{"compound": "Bi2SnMg", "space_group": "#123", "method": "optB88-vdW", "heat of formation [eV per atom]": 0.01}
{"compound": "LaAgAl3", "space_group": "I4mm", "method": "r2SCAN", "heat of formation [eV per atom]": -0.47}
{"compound": "Cu3KS2", "space_group": "#164", "method": "PBEsol", "heat of formation [eV per atom]": -0.48}
{"compound": "XeF2", "space_group": "#139", "expt.": "formation enthalpy = -164 kJ/mol (solid, 298 K)", "method": "r2SCAN+D3(BJ)", "heat of formation [eV per atom]": -0.61}
{"compound": "W2ScN5", "space_group": "#147", "method": "r2SCAN", "heat of formation [eV per atom]": -0.91}
{"compound": "Pt3MoSe8", "space_group": "#12", "method": "BEEF-vdW", "remark": "doubtful: it includes the strain energy of another functional's geometry", "heat of formation [eV per atom]": -0.27}
{"compound": "TiP-type HfAs", "method": "r2SCAN", "heat of formation [eV per atom]": -1.15}
{"compound": "Al2MgSi2", "space_group": "#164", "method": "optB86b-vdW", "heat of formation [eV per atom]": -0.03}
{"compound": "MnLiKBr6", "space_group": "#149", "method": "r2SCAN+U+rVV10", "heat of formation [eV per atom]": -1.15}
{"compound": "GaZnZr4", "space_group": "#124", "method": "r2SCAN", "heat of formation [eV per atom]": -0.35}
{"compound": "SnIn2Au4Sb", "space_group": "#69", "method": "r2SCAN", "heat of formation [eV per atom]": -0.14}
{"compound": "Mn3Sn", "space_group": "Fm-3m", "method": "r2SCAN+rVV10", "remark": "not the ground state", "heat of formation [eV per atom]": 0.03}